Computed values

Formula & Symmetry & Theory & Estimated Stokes shift of Ce³⁺ [eV] & Estimated width of each of Ce³⁺'s two emission bands at 300 K [meV] \\
\hline
YAl2BO6 & P21/c & an estimate of Ce³⁺'s light (r2SCAN+U ΔSCF and a learned potential's force constants) & 0.91 & 376 \\